Formula; Symmetry; Functional; Average volume per atom [A^3/atom]
Tl6PdO3; P-31m; DFT-HSE06; 22.4